Computed values

RPBE+SOC run on MgAl (space group Fd-3m), on the lattice of LiAl (remark: doubtful) finished: average Fermi velocity = 10.09 10⁵ m/s